DFT results

Calculations on GdTbCu2O4 (P-3m1) with DFT-r2SCAN yield a net moment without the 4f moments of Tb of 0.00 μB per formula unit.